According to HSE06, tetragonal CuAu2SbS4 (I-42m) (same cell size and shape as Ag2CuSbS4) has a density of states within about 0.2 eV of the Fermi level of 0.027 states/eV per atom.
At the AM05 level, the (100) surface of PdCrO4 (Cmmm) (9.4 Å film) shows a density of states within about 0.2 eV of the Fermi level of 0.498 states/eV per atom, a spin polarisation near the Fermi level of 49.80 % and a largest spin moment on one atom of 1.548 μB.
According to r2SCAN, tetragonal Al2HgNi3 (P4/mmm) has a density of states within about 0.2 eV of the Fermi level of 0.452 states/eV per atom.
According to PBEsol, monoclinic GaNbHfC (Pm) (same cell size and shape as TaNbGaC) has a density of states within about 0.2 eV of the Fermi level of 0.365 states/eV per atom.
At the PBEsol level, θ-tantalum nitride (P-6m2) ((10-10) in-plane biaxial strain of -2.4%) shows a density of states within about 0.2 eV of the Fermi level of 0.039 states/eV per atom, an energy relative to the unstrained cell of 33.28 meV/atom and a mean in-plane stress, positive in tension of -21.80 GPa.
According to HSE06, orthorhombic Pd2Nb5Hf (Immm) has a density of states within about 0.2 eV of the Fermi level of 0.815 states/eV per atom.
According to LAK, cubic Pb2Ir (Fm-3m) has a density of states within about 0.2 eV of the Fermi level of 0.416 states/eV per atom and a mean Fermi velocity of 7.436 10⁵ m/s.
At the PBEsol level, orthorhombic MoWSiGe3 (Amm2) shows a density of states within about 0.2 eV of the Fermi level of 0.196 states/eV per atom, a shear modulus (Hill average) of 160.0 GPa, a Young's modulus (Hill average) of 377.1 GPa, a Drude plasma energy (mean over directions) of 2.448 eV, a resistivity times mean free path, ρλ (mean over directions) of 50.38 10⁻¹⁶ Ω m² and a Poisson's ratio (Hill average) of 0.178.
According to BEEF-vdW, CaNi3ZnAl (P2/m) (-1.5% uniaxial strain along [100], other dimensions held) has a density of states within about 0.2 eV of the Fermi level of 0.556 states/eV per atom, an energy relative to the unstrained cell of 1.865 meV/atom and a uniaxial stress, positive in tension of -2.518 GPa.
According to rMS-RPBEl, monoclinic PbHgCu2Se2Te2 (C2) (uniaxial strain ε = -3% along [001]) has a density of states within about 0.2 eV of the Fermi level of 0.265 states/eV per atom.
According to vdW-DF3-opt1, monoclinic Ba2O5I (C2) has a density of states within about 0.2 eV of the Fermi level of 0.480 states/eV per atom.
According to r2SCAN, tetragonal Pd2NpSi2 (I4/mmm) ((110) in-plane biaxial strain of +1.2%) (remark: not the ground state) has a density of states within about 0.2 eV of the Fermi level of 0.734 states/eV per atom, a spin polarisation near the Fermi level of 13.25 %, an energy relative to the unstrained cell of 3.472 meV/atom and a mean in-plane stress, positive in tension of 2.363 GPa.
According to r2SCAN, orthorhombic WVCN (Amm2) (same cell size and shape as NbWCN) has a density of states within about 0.2 eV of the Fermi level of 0.139 states/eV per atom.
According to SOGGA, rhombohedral PtLa2Se (R-3m) has a density of states within about 0.2 eV of the Fermi level of 0.638 states/eV per atom.
According to PBEsol, hexagonal FeCr3 (P6_3/mmc) has a density of states within about 0.2 eV of the Fermi level of 1.910 states/eV per atom.
At the PBEsol level, a tetragonal Cu3FeZr4(110) slab (P4/mmm) (11.3 Å thin film) shows a density of states within about 0.2 eV of the Fermi level of 1.108 states/eV per atom, a spin polarisation near the Fermi level of 2.52 % and a largest spin moment on one atom of 0.545 μB.